Simulation summary

Au$_{5}$InSc$_{6}$ (space group Immm, No. 71) by r²SCAN => energy above the convex hull 14 meV atom⁻¹, cohesive energy per atom 4.44 eV atom⁻¹, D(E$_{F}$) 0.59 per eV per atom, bare linear specific-heat coefficient γ$_{b}$ 16.7 mJ/(mol K²), ρ 9.55 g/cm^3, energy of formation including the spin-orbit interaction -0.827 eV atom⁻¹
CuFe$_{2}$Ni$_{8}$ (space group C2/m, No. 12) by r²SCAN => energy above the convex hull 55 meV atom⁻¹, cohesive energy per atom 4.63 eV atom⁻¹, D(E$_{F}$) 0.85 per eV per atom, bare linear specific-heat coefficient γ$_{b}$ 22.0 mJ/(mol K²), ρ 8.99 g/cm^3
Ti3MoGa2 (space group Cmmm) by r²SCAN => energy above the convex hull 0.0 meV atom⁻¹, cohesive energy per atom 4.71 eV atom⁻¹, D(E$_{F}$) 0.29 per eV per atom, bare linear specific-heat coefficient γ$_{b}$ 4.14 mJ/(mol K²), ρ 6.73 g/cm^3
Cl$_{4}$CrCs$_{2}$ (space group I4/mmm, No. 139) by r2SCAN+U+rVV10 => energy above the convex hull 15 meV atom⁻¹, D(E$_{F}$) 0.10 per eV per atom, bare linear specific-heat coefficient γ$_{b}$ 1.61 mJ/(mol K²), ρ 3.54 g/cm^3